Computed values

Crystal  Space group  Case  Theory  Remark  Result
I2O15S4  P1  holes  HSE06 with spin–orbit coupling  The holes are so heavy that they may hop rather than move in bands, which the calculation assumes  300 K Seebeck coefficient when doped to 1e+18 carriers per cubic centimeter 646 μV K⁻¹; 300 K Seebeck coefficient when doped to 1e+19 carriers per cubic centimeter 448 μV K⁻¹; 300 K Seebeck coefficient when doped to 1e+20 carriers per cubic centimeter 254 μV K⁻¹; 300 K Seebeck coefficient when doped to 1e+21 carriers per cubic centimeter 81 μV K⁻¹
CuMgO8Se2  P2_1/c  T/K = 600  r2SCAN meta-GGA  -  phonon frequency below which 50% of the heat is carried for a grain size of 100 nm 60 1/cm; phonon frequency below which 90% of the heat is carried for a grain size of 100 nm 235 1/cm
AlNa2NiO4  P2/m  -  r2SCAN meta-GGA  not the ground state  mass per unit volume 4.265 g/cc; average nearest-neighbor distance ⟨dNN⟩ 1.992 Å; unit-cell parameter a 4.937 Å; b 2.942 Å; unit-cell edge length c 5.472 Å; angle between the a and c axes of the conventional cell 106.5 degrees
In0.125Ga0.875As/GaAs0.75Sb0.25 heterostructure, (001) orientation, at the in-plane lattice constant of GaAs  -  -  HSE06 with spin–orbit coupling  -  conduction band offset (second layer relative to the first layer) 0.172 eV; valence band offset (first layer relative to the second layer) -0.320 eV; theoretical band gap of the first layer 1.09 eV; theoretical band gap of the second layer 0.941 eV
CuO8P2Zn2  P-1  (0 0 1) slab, 12.3 Å thin film  r2SCAN meta-GGA  -  surface ionization potential (IP) 7.61 eV
Cl5Cs3Hg  Pnma  (0 0 1) slab, Cl-terminated, with Cs beneath  r2SCAN+rVV10  -  E − E_VBM of occupied surface states 0.11 eV; direction-averaged surface stress (tensile positive) 0.1 N/m
Lu4O12Zr3  P-1  -  r2SCAN meta-GGA  -  optical dielectric constant calculated with r2SCAN 4.29
MgCrPuO6  P21/c  -  r2SCAN meta-GGA  -  theoretical smallest direct band-gap energy Eg,dir 0.72 eV; theoretical Eg (with SOC) 0.65 eV
Mn6CoNi  P4/mmm  -  r2SCAN meta-GGA  -  cobalt site moment 1.21 μ_B; nickel site moment 0.23 μ_B
Ca2In8Pd  P4/mmm  -  r2SCAN meta-GGA  -  principal component of the electric field gradient at the calcium site 0.15 ×10²¹ V/m²; ηQ(Ca) 0.00; Ca NQCC (absolute value) 0.147 MHz; position of the highest-frequency peak in the calcium NQR spectrum 0.031 MHz; principal component of the electric field gradient at the palladium site -0.77 ×10²¹ V/m²; ηQ(Pd) 0.00
β-Li3O4Ta  -  C_O defect, 8f lattice site located at 0.17, 0.38, 0.86  HSE06 hybrid DFT  -  (-1/-2) thermodynamic transition level above the valence band edge 3.33 eV; (-1/-2) thermodynamic transition level below the conduction band edge 2.89 eV
Br5CdCs2Li  Cmc2_1  -  r2SCAN+rVV10  -  electron mass parallel to the a-axis 0.39 mₑ; electron effective mass along the b axis 0.52 mₑ; effective mass of electrons along the crystallographic c axis 0.58 mₑ
amorphous silicon aluminum oxynitride (Al/(Si+Al) = 0.47, N/(N+O) = 0.42)  -  -  r2SCAN+rVV10  a learned potential made the glass  mass density ρm 2.915 g/cc; Young's modulus of elasticity 166.396 GPa; average number of nearest neighbors per cation 4.117; mean bond distance 1.762 Å; formation energy per atom -2.200 eV per atom
Ca3Ni2  C2/m  -  r2SCAN meta-GGA  -  mass per unit volume 3.19 g/cc; energy of cohesion 3.16 eV per atom; N(EF) 0.448 per eV per atom
La2O9Se3  Pnma  -  r2SCAN meta-GGA  -  average frequency weighted by the La partial VDOS 125 1/cm; average frequency weighted by the Se partial VDOS 257 1/cm; average frequency weighted by the O partial VDOS 410 1/cm
BrHIY  R3m  -  r2SCAN+rVV10  -  out-of-plane distance between a layer's outermost nuclei 4.02 Å; layer strain upon isolation from the bulk 0.0 %; interlayer d-spacing of the bulk 7.37 Å; closest interlayer contact distance 4.04 Å
Al2La5  Ibam  -  r2SCAN meta-GGA  -  ωp 2.37 eV; rms Fermi velocity ⟨v_F²⟩^(1/2) 2.54 ×10⁵ m/s; resistivity–mean free path product (ρλ) 23.9 ×10⁻¹⁶ Ω m²; minimum plasma frequency 2.02 eV; plasma frequency along the direction where it is highest 2.88 eV; ρ × λ (best axis) 17.0 ×10⁻¹⁶ Ω m²
ordered CaAs0.5P0.5  P3m1  -  r2SCAN+rVV10  -  hull distance 38 meV atom⁻¹; energy of cohesion 4.01 eV per atom; mass per unit volume 3.10 g/cc
Cl6Co2Hg  C2/c  -  r2SCAN+U+rVV10  -  mean local plus induced spin moment per Co atom 3 μ_B
La3YS4  C2/m  -  r2SCAN meta-GGA  -  worst-axis resistivity scaling figure of merit ρ0 × λ 14.3 ×10⁻¹⁶ Ω m²
zinc-blende GaAs  F-43m  Be on Ga's site next to O on As's site  HSE06 hybrid DFT  shallow levels aren't counted  highest stable charge state 0 e
Bi2BrNdO4  P4/mmm  -  r2SCAN shifted to the HSE06 gap  4f levels left out  theoretical absorption onset energy minus bandgap 0.91 eV; photon energy at which the direct absorption coefficient reaches 10 μm⁻¹ 4.15 eV; 589 nm absorption coefficient due to k-conserving transitions 0.00 per μm; ideal solar cell efficiency η (thickness L = 0.5 μm, direct absorption) 3.2 %
Tl2VCl3F  Immm  -  r2SCAN+U+rVV10  -  V-projected spin moment magnitude from a calculation with spin-orbit coupling 2.19 μ_B
MgBeSe2  I-42d  at 300 K  r2SCAN meta-GGA  -  intragranular κ_lat along the a axis (grain size 100 nm) 9.2 W/m-K; single-grain lattice thermal conductivity κl (b axis, 100 nm grain) 9.2 W/m-K; κL along c in a single 100 nm grain 8.1 W/m-K